Calculated properties

Ac2SI2 (R-3m) / r²SCAN+rVV10 / formation energy per atom: -1.93 eV atom⁻¹
ScIrSi3 (I4mm) / r2SCAN / formation energy per atom: -0.66 eV atom⁻¹
CsHf12In3Bi3 (R-3m) / r²SCAN+rVV10 / formation energy per atom: -0.25 eV atom⁻¹
LuRhIn5 (P4/mmm, no. 123) / r2SCAN / formation energy per atom: -0.47 eV atom⁻¹
TlCeF5 (Immm, no. 71) / r2SCAN / formation energy per atom: -3.35 eV atom⁻¹
Sr6AsP2N (P21/c) / r²SCAN+rVV10 / formation energy per atom: -1.13 eV atom⁻¹
Ba2AgAuAsP (Cm, no. 8) / r2SCAN / formation energy per atom: -0.98 eV atom⁻¹
Ni7CuIn4 (P-6m2) / r2SCAN / formation energy per atom: -0.01 eV atom⁻¹
TaNTe (R-3m) / vdW-DF-cx (remark: doubtful: it includes the strain energy of another functional's geometry) / formation energy per atom: -0.99 eV atom⁻¹
Mn2CoB2 (Cmmm, no. 65) / r2SCAN / formation energy per atom: -0.37 eV atom⁻¹
AlB2-type HfB2 (P6/mmm) / RPA@r²SCAN / formation energy per atom: -1.03 eV atom⁻¹ [experiment: formation enthalpy = -80 kcal/mol (298 K)]
InGa7N8 (Cm, no. 8) / r²SCAN+rVV10 / formation energy per atom: -0.61 eV atom⁻¹